tetragonal TaVH4 in P4/mmm, element: H by PET-OMat, harmonic, on a structure that the potential relaxed and DFT didn't => root-mean-square displacement of H along one axis at 298 K by a learned potential 0.128 Å